{"compound": "NiZrO3", "space_group": "#148", "method": "HSE06", "remark": "without LO-TO splitting", "highest-frequency Γ mode without LO–TO splitting [cm⁻¹]": 673}
{"compound": "In2MoSbO8", "space_group": "#65", "method": "r2SCAN+U and HSE06", "ε(0)": 18.4}
{"compound": "Sr2VS4", "space_group": "Pnn2", "method": "r2SCAN+rVV10", "effective valence band density of states (300 K) [cm^-3]": 4.6e+20, "splitting between the top valence band and the next same-spin band [eV]": 0.00, "splitting between the highest spin-up and highest spin-down valence states [eV]": 1.48}
{"compound": "Ca4Ag3Al", "space_group": "#25", "method": "r2SCAN", "elastic constant C44 [GPa]": 19.8, "elastic constant C55 [GPa]": 15.7, "elastic constant C66 [GPa]": 25.7}
{"compound": "ScV2Ga4", "space_group": "#139", "method": "PBEsol", "calculated energy gap [eV]": 0.00}
{"compound": "Mg15Ga", "space_group": "P-6m2", "method": "r2SCAN", "avg. Bader charge (Ga) [e]": -2.59}
{"compound": "Ca3Pt4Si2", "space_group": "#12", "method": "r2SCAN", "atomic volume [Å3/atom]": 19.9}
{"compound": "PbPaWO6", "space_group": "#163", "method": "r2SCAN", "spin splitting between the valence band edges [eV]": 2.42, "conduction band edge splitting ΔEc between spin channels [eV]": 0.25}
{"compound": "Mg5PtV12O36", "space_group": "P-1", "system": "(11-1) surface", "method": "r2SCAN", "surface energy [J/m^2]": 0.75}
{"compound": "Zr4VRu5", "space_group": "P4/mmm", "method": "r2SCAN", "net magnetic moment μ [μB/atom]": 0.00}
{"compound": "Rb3K3OSe2", "space_group": "#42", "method": "SevenNet-0 (machine-learned potential)", "lowest zone-center optical phonon frequency (negative if imaginary) [cm⁻¹]": -36.82}
{"compound": "AgAu", "space_group": "R-3m", "system": "(01-12) surface", "method": "r2SCAN", "work function [eV]": 4.74}
{"compound": "MgNb2O6", "space_group": "#12", "method": "PBEsol", "remark": "doubtful: the cells may differ in a second way, such as a distortion that only some of them made, so their differences needn't come from the stated change", "average high-frequency dielectric constant": 4.468}
{"compound": "Na2PtC2", "space_group": "P-3m1", "method": "r2SCAN shifted to the HSE06 gap+SOC", "calculated absorption onset relative to the band gap [eV]": 0.15, "direct optical absorption onset E_onset at 10 μm⁻¹ [eV]": 1.25, "theoretical maximum power conversion efficiency of a 0.5 μm thick solar cell from direct absorption [%]": 18.5}
{"compound": "C5H5Cl2Ru", "space_group": "C2/c", "method": "r2SCAN+rVV10", "energy above the convex hull [meV/atom]": 145, "cohesive energy [eV/atom]": 4.73, "crystallographic density Dx [g/cm³]": 2.55}
{"compound": "KLiAg2I4", "space_group": "#23", "method": "r2SCAN+rVV10 shifted to the HSE06 gap", "long-wavelength refractive index": 2.06, "electronic part of the relative permittivity (εel)": 4.25, "refractive index at 589 nm": 2.15, "long-wavelength refractive-index anisotropy": 0.172, "optical anisotropy Δn (589 nm)": 0.198, "direct optical absorption onset E_onset at 1 μm⁻¹ [eV]": 3.44}
{"compound": "Pd2Au3In2", "system": "(100) thin film, about 9 Å thick (on the ordered crystal's own axes)", "method": "r2SCAN", "work function [eV]": 4.59}
{"compound": "α-Si3N4", "space_group": "#159", "system": "substitutional boron on the silicon site (B_{Si}), site 6c at 0.09 0.83 0.29", "method": "r2SCAN with HSE06 band edges", "FWHM at room temperature of the luminescence from electron capture by a centre of charge 0 [eV]": 0.65}
{"compound": "LiLuCuAl", "space_group": "#216", "method": "r2SCAN", "onset of interband transitions [eV]": 0.66, "solar absorptivity of the opaque material [%]": 49, "visible light transmission (VLT) through a 10 nm film [%]": 27, "mean interband ε″ (800–2500 nm)": 24}
{"compound": "Sc2ZrAgN", "space_group": "P4/mmm", "method": "r2SCAN", "bulk modulus B [GPa]": 128}
{"compound": "SrPdGa2Si", "space_group": "#44", "method": "r2SCAN", "DOS at EF [per eV per atom]": 0.29}
{"compound": "Ti4CoNiAl5", "space_group": "#6", "method": "r2SCAN", "average distance between Co and its 9 nearest neighbours [Å]": 2.482, "average distance between Ni and its 9 nearest neighbours [Å]": 2.506}
{"compound": "Sr3P4", "space_group": "#43", "method": "r2SCAN and r2SCAN+rVV10", "na": 3.099, "refractive index for polarisation parallel to the b-axis": 2.844, "refractive index for light polarized along the c axis": 2.705}
{"compound": "Mg2TeSe", "space_group": "#8", "system": "interstitial tellurium (Te_{i})", "method": "HSE06", "(2+/0) CTL above the VBM [eV]": 0.79, "(2+/0) CTL below the CBM [eV]": 2.23}
{"compound": "Rb2LiRuBr6", "space_group": "#12", "method": "r2SCAN+rVV10", "energy above the convex hull [meV/atom]": 1, "cohesive energy [eV/atom]": 3.22, "crystallographic density Dx [g/cm³]": 4.37}
{"compound": "SrCuSb", "space_group": "#194", "system": "at 300 K", "method": "r2SCAN+rVV10", "phonon frequency below which 50% of the heat is carried for a grain size of 100 nm [cm⁻¹]": 68, "phonon frequency below which 90% of the heat is carried for a grain size of 100 nm [cm⁻¹]": 128}
{"compound": "ScNi4Al8", "space_group": "#139", "method": "r2SCAN", "partial DOS of Sc 3d states at EF per eV and Sc atom": 0.71, "partial DOS of Ni 3d states at EF per eV and Ni atom": 0.41, "partial DOS of Al 3p states at EF per eV and Al atom": 0.18}
{"compound": "Sc3Zn", "space_group": "#194", "method": "r2SCAN", "largest magnetic moment from the spin density integrated over an atomic sphere [μ_B]": 0.30}
{"compound": "La2O2(SO4)", "space_group": "#15", "system": "lanthanum-site vacancy (V_{La})", "method": "r2SCAN with HSE06 band edges", "(2+/+) CTL above the VBM [eV]": 1.33, "(2+/+) CTL below the CBM [eV]": 5.46, "(+/0) CTL above the VBM [eV]": 1.37, "(+/0) CTL below the CBM [eV]": 5.42}
{"compound": "Cs2NbO4H", "space_group": "#36", "method": "r2SCAN", "atomic volume [Å3/atom]": 24.2}
{"compound": "Y2Hf2O5S2", "space_group": "#139", "method": "r2SCAN", "crystallographic density Dx [g/cm³]": 6.23, "ΔE vs. competing phases [meV/atom]": 26, "cohesive energy [eV/atom]": 7.13}
{"compound": "Cs2WO4", "space_group": "#62", "system": "(101) surface plane, top layer 2 O, then Cs, from the bulk band edges", "method": "r2SCAN", "surface EA [eV]": 0.71}